Simulation summary

compound & symmetry & theory & effective longitudinal optical phonon frequency [meV] \\
\hline
Mg5ZnO6 & C2/m & r²SCAN & 83 \\
lanthanum tungsten nitride (LaWN$_{3}$) & R3c, no. 161 & r²SCAN & 71 \\
BaCaZnSe3 & Cmcm & r²SCAN+rVV10 and r²SCAN & 22 \\
Mg$_{3}$Nb$_{2}$O$_{8}$ & C2/m, no. 12 & r²SCAN & 82 \\
Ca$_{2}$GaSbO$_{6}$ & P2$_{1}$/c, no. 14 & r²SCAN & 69 \\
YAG (Y3Al5O12) & Ia-3d & r²SCAN & 77 \\
Be2SiO4 & R-3 & r²SCAN & 124 \\
AgZn$_{2}$GaO$_{4}$ & I$\bar{4}$2m, no. 121 & r²SCAN & 60 \\
Ba$_{5}$SnTe$_{6}$ & C2/m, no. 12 & r²SCAN+rVV10 and r²SCAN & 13 \\
MgHgZn$_{2}$S$_{4}$ & I$\bar{4}$2m, no. 121 & r²SCAN & 33 \\
W$_{2}$MoTe$_{2}$Se$_{4}$ & P$\bar{6}$m2, no. 187 & r²SCAN+rVV10 and r²SCAN & 31 \\
rhombohedral copper scandium oxide & - & r²SCAN & 68 \\
Pb4Zr3TiO12 & Cm & r²SCAN & 61 \\
RbInS2 & I4/mcm & r²SCAN+rVV10 and r²SCAN & 31 \\
Na$_{2}$TiOS$_{2}$ & P2$_{1}$/c, no. 14 & r²SCAN & 44 \\
CdZn2O3 & Cc & r²SCAN & 62 \\
tungsten(IV) selenide (WSe$_{2}$) & P$\bar{6}$m2, no. 187 & r²SCAN+rVV10 and r²SCAN & 29 \\
Ba$_{2}$Ti$_{11}$O$_{24}$ & P1, no. 1 & r²SCAN & 80 \\